First-principles data

Task: estimate the PBEsol, harmonic, at constant volume result for NaRhGe in P4/nmm (element: Rh).
Answer: constant-volume heat capacity at 298 K (PBEsol, harmonic approximation) 70.5 J/(mol K)

Task: estimate the PBEsol, harmonic, at constant volume result for Mg16ZrAl12 in I-43m.
Answer: constant-volume heat capacity at 298 K (PBEsol, harmonic approximation) 667 J/(mol K)

Q: What does PBEsol, harmonic, at constant volume give for CaNH in R3m?
A: The constant-volume heat capacity at 298 K (PBEsol, harmonic approximation) is 48.6 J/(mol K).

Task: estimate the PBEsol, harmonic, at constant volume result for In2S3 (indium sulphide) in R-3c.
Answer: constant-volume heat capacity at 298 K (PBEsol, harmonic approximation) 115.0 J/(mol K)
When In2S3 (I41/amd) is measured, the heat capacity is 118 J/(mol K) (298.15 K).

Q: What does PBEsol, harmonic, at constant volume give for vacancy-ordered double perovskite cesium hexaiodotellurate (Cs2TeI6) (element: Cs)?
A: The constant-volume heat capacity at 298 K (PBEsol, harmonic approximation) is 222.3 J/(mol K).

Q: What does PBEsol, harmonic, at constant volume give for RbLuF4 in R-3m?
A: The constant-volume heat capacity at 298 K (PBEsol, harmonic approximation) is 134.4 J/(mol K).

Q: What does PBEsol, harmonic, at constant volume give for KCuZn2S3 in P42/mmc (element: K)?
A: The constant-volume heat capacity at 298 K (PBEsol, harmonic approximation) is 162.4 J/(mol K).

Task: estimate the PBEsol, harmonic, at constant volume result for LiUO2(BO3) in P1.
Answer: constant-volume heat capacity at 298 K (PBEsol, harmonic approximation) 140.0 J/(mol K)